According to LDA, RbScTe2 (R-3m) (under uniaxial strain of +1% in the [1-100] direction) has a strain energy of 0.430 meV per atom and a uniaxial stress σ (positive in tension) of 0.469 GPa.